r2SCAN+U predicts that Ni<sub>2</sub>Cu<sub>3</sub>Li<sub>5</sub>O<sub>10</sub> [P-1] has a cell volume (Z = 1) of 168.0 Å³ and a volume per atom of 8.400 Å³.

PBEsol gives Si<sub>7</sub>C [Pmm2] a conventional cell volume (8 atoms) of 137.0 Å³.

r²SCAN gives WMn2Co4Si [P4/mmm] a unit cell volume of 95.20 Å³ and a number of atoms in the cell of 8.

PET-OMat-S (machine-learned potential) gives Pt<sub>4</sub>NbBa [F-43m] a volume of the unit cell of 469.9 Å³ and a number of atoms in the cell of 24.

PET-MAD-S 1.6 (machine-learned potential) gives Al<sub>2</sub>W<sub>3</sub>Ti<sub>3</sub>C<sub>4</sub> [P-3m1] a unit-cell volume (12 atoms) of 150.7 Å³.

r²SCAN predicts that ZrNaPO<sub>5</sub> [C2/c] has a volume of the unit cell of 409.5 Å³ and a number of atoms in the cell of 32.

r²SCAN gives CuLi<sub>2</sub>SiP [Amm2] a volume of the conventional unit cell of 157.6 Å³ and a number of formula units Z of 2.

PET-OMat-S (machine-learned potential) gives Ta<sub>2</sub>O<sub>5</sub> (tantalum pentoxide) [Pmm2] a conventional cell volume (Z = 2) of 179.0 Å³.

PBEsol predicts that Ni<sub>2</sub>Co<sub>2</sub>Ru [R-3m] has a unit cell volume (hexagonal axes) of 167.4 Å³, a number of atoms in the cell of 15 and a volume per atom of 11.16 Å³.

r²SCAN gives BeZnHg3Te5 [Pm] a cell volume V (20 atoms) of 628.4 Å³.

PBE predicts that La2Ag4PbGa [R-3m] has a cell volume V (hexagonal axes) of 572.9 Å³ and a number of formula units Z of 3.

PBEsol gives HfZrCu [I4mm] a unit cell volume of 110.4 Å³ and a number of formula units Z of 2.